{"compound": "Pt4GaAlGe2", "space_group": "No. 6", "system": "slab: large", "method": "RPBE", "CO adsorption energy using the revised PBE functional of Hammer, Hansen and Nørskov [eV]": -0.68}
{"compound": "Nb3MoGa2C2", "space_group": "No. 156", "method": "r2SCAN", "unscreened Drude plasma energy [eV]": 4.12, "smallest principal value of unscreened ħω_p [eV]": 1.81, "lowest-energy plasmon [eV]": 20.22, "α_s (opaque sample) [%]": 45, "T_lum (film thickness 10 nm) [%]": 23, "width of the hyperbolic region [eV]": 0.00}
{"compound": "V5S6", "space_group": "No. 163", "system": "at 600 K", "method": "r2SCAN", "lattice contribution to the thermal conductivity parallel to a [W/(m K)]": 4.3, "lattice contribution to the b-axis thermal conductivity [W/(m K)]": 4.3, "κ_lat (c axis) [W/(m K)]": 5.8}
{"compound": "KNaMgSiS4", "space_group": "I222", "method": "AM05", "remark": "doubtful: it includes the strain energy of another functional's geometry", "mixing energy relative to Na2MgSiS4 and K2MgSiS4 in the I-42m structure [meV/atom]": 7.248}